{"formula": "P63/mmc C(0001) on I4/mmm Ba2HfS4(001)", "xc": "r2SCAN+rVV10", "shortest nearest-neighbour distance across the interface [angstrom]": 3.33, "interface dipole [eV]": -0.256}
{"formula": "cubic LaSn3 (100) deposited on rock-salt MgO (100)", "xc": "r2SCAN+rVV10", "shortest nearest-neighbour distance across the interface [angstrom]": 2.60, "interface dipole [eV]": 1.02}
{"formula": "orthorhombic Au2O3 (110) deposited on monoclinic BaTi2O5 (10-1)", "xc": "r2SCAN+rVV10", "shortest nearest-neighbour distance across the interface [angstrom]": 1.95, "interface dipole [eV]": 0.466}
{"formula": "Pnma Ru2Si(001) on Pbcm CaNb2O4(010)", "xc": "r2SCAN+rVV10", "shortest nearest-neighbour distance across the interface [angstrom]": 2.97, "interface dipole [eV]": 2.49}
{"formula": "P6/mmm NbAu2(10-11) on Pna21 ZnGeN2(120)", "xc": "r2SCAN+rVV10", "shortest nearest-neighbour distance across the interface [angstrom]": 1.95, "interface dipole [eV]": 0.10}
{"formula": "tetragonal TaO2 (100) deposited on trigonal Se (10-10)", "xc": "r2SCAN+rVV10", "shortest nearest-neighbour distance across the interface [angstrom]": 2.48, "interface dipole [eV]": -0.55}
{"formula": "hexagonal Ti2AlC (0001) deposited on orthorhombic LaFeO3 (110)", "xc": "r2SCAN+rVV10", "shortest nearest-neighbour distance across the interface [angstrom]": 2.05}
{"formula": "orthorhombic Nb2B3 (010) deposited on rhombohedral B (01-12)", "xc": "r2SCAN+rVV10", "shortest nearest-neighbour distance across the interface [angstrom]": 2.22, "interface dipole [eV]": -0.69}
{"formula": "rhombohedral PdCoO2 (01-12) deposited on orthorhombic AgCu2PS4 (110)", "xc": "r2SCAN+rVV10", "shortest nearest-neighbour distance across the interface [angstrom]": 1.91, "interface dipole [eV]": 0.28}
{"formula": "fcc Au (111) deposited on orthorhombic Si2N2O (010)", "xc": "r2SCAN+rVV10", "shortest nearest-neighbour distance across the interface [angstrom]": 2.22, "interface dipole [eV]": -0.64}
{"formula": "P42/mnm MoO2(100) on Cmcm Sr2Ta2O7(010)", "xc": "r2SCAN+rVV10", "shortest nearest-neighbour distance across the interface [angstrom]": 2.72, "interface dipole [eV]": -0.29}
{"formula": "Fm-3m ZrB12(111) on C2/c ZnSiO3(100)", "xc": "r2SCAN+rVV10", "shortest nearest-neighbour distance across the interface [angstrom]": 1.41}
{"formula": "Pnma Ni2Ge(100) on C2/c BiVO4(010)", "xc": "r2SCAN+rVV10", "shortest nearest-neighbour distance across the interface [angstrom]": 1.88, "interface dipole [eV]": -0.24}
{"formula": "body-centered tetragonal In (001) deposited on tetragonal Ba3TiS5 (001)", "xc": "r2SCAN+rVV10", "shortest nearest-neighbour distance across the interface [angstrom]": 2.58, "interface dipole [eV]": 1.01}
{"formula": "P-6m2 TaN(10-11) on Ia-3 La2O3(110)", "xc": "r2SCAN+rVV10", "shortest nearest-neighbour distance across the interface [angstrom]": 2.00, "interface dipole [eV]": 3.81}
{"formula": "Cmcm ZrSi2(010) on P63/mmc SrCuAs(10-10)", "xc": "r2SCAN+rVV10", "shortest nearest-neighbour distance across the interface [angstrom]": 2.29, "interface dipole [eV]": 1.34}